First-principles data

(11-26)-oriented Mg7Sr2 surface [No. 166] | r2SCAN | E_surf: 0.71 J/m^2
CdIn2SeS3 [Imm2], (211) surface | r2SCAN | E_surf: 0.48 J/m^2
(012)-oriented MnPd2Zn surface [No. 51] | r2SCAN | E_surf: 1.47 J/m^2
(011)-oriented Ca4FeN4 surface [No. 73], N-terminated, with half a layer of N, Ca, Fe, Ca, Ca, 2 N, 2 Ca and N beneath | r2SCAN | E_surf: 1.10 J/m^2
(001)-oriented PoSe3 surface [No. 229], 14.7 Å film | r2SCAN (remark: doubtful: the k-mesh, or the interpolation on it, may be too coarse) | E_surf: 0.15 J/m^2
(11-20)-oriented CoK6S4 surface [No. 186], K-terminated, with KS beneath | r2SCAN+rVV10 | E_surf: 0.41 J/m^2
(121)-oriented Cu4Sr3Zn4 surface [No. 71] | r2SCAN | E_surf: 0.73 J/m^2
(0001)-oriented AsBeNa surface [No. 194], terminated by half a layer of Na, with BeAs beneath | r2SCAN | E_surf: 0.60 J/m^2
(010)-oriented InNZr3 surface [No. 63], terminated by half a layer of In, with 2 Zr beneath | r2SCAN | E_surf: 1.76 J/m^2
Zr3Si [P42/n], (110) surface, ending in 2 Zr over ZrSi | r2SCAN | E_surf: 1.83 J/m^2
(0001)-oriented CInTa2 surface [No. 166] | r2SCAN | E_surf: 0.99 J/m^2
(001)-oriented Cu2SSeTeZr surface [No. 12], 7.0 Å film | PBEsol | E_surf: 0.42 J/m^2
SrMnZrN3 [P21/m], (110) surface, 9.0 Å film | PBEsol | E_surf: 1.10 J/m^2
(10-2)-oriented CrF5Zn surface [No. 15] | r2SCAN+U | E_surf: 0.57 J/m^2
(001)-oriented Ga2NY4 surface [No. 139], 22.3 Å film | vdW-DF3-opt2 (remark: doubtful: it includes the strain energy of another functional's geometry) | E_surf: 0.85 J/m^2
Zr2Ir [I4/mcm], (100) surface | r2SCAN | E_surf: 1.96 J/m^2